DFT results

zinc-blende boron phosphide by r²SCANh → unit cell volume 92.57 Å³, number of atoms in the cell 8, volume per atom 11.57 Å³
MgBe2N2 [P-3m1] by LDA → unit cell volume (Z = 1) 36.72 Å³
Hf3VSi4 [Pmmm] by PET-OMat-S (machine-learned potential) → unit cell volume (Z = 1) 132.9 Å³
pyrite iron disulfide by revTPSS → unit cell volume (12 atoms) 155.2 Å³